Calculated properties

When ordered AgI0.75Br0.25 in I-42m, No. 121 is calculated with r2SCAN+SOC, the ΔSO is 0.51 eV, the spin-orbit-induced spin splitting in the valence band is 0.00 meV, the valence-band spin-splitting constant is 0.09 eV Å and the conduction-band spin splitting is 0.00 meV.
When Cu2MoSe4 in P-42m is calculated with r2SCAN+SOC, the ΔSO is 0.10 eV, the spin-orbit-induced spin splitting in the valence band is 5 meV, the valence-band spin-splitting constant is 0.11 eV Å, the conduction-band spin splitting is 0.00 meV and the conduction-band spin-splitting coefficient α is 0.09 eV Å.
When Ag3Ca4CsF12 in Im-3, No. 204 is calculated with r2SCAN+SOC, the ΔSO is 0.040 eV, the spin-orbit-induced spin splitting in the valence band is 0.00 meV, the valence-band spin-splitting constant is 0.00 eV Å, the conduction-band spin splitting is 0.00 meV and the conduction-band spin-splitting coefficient α is 0.00 eV Å.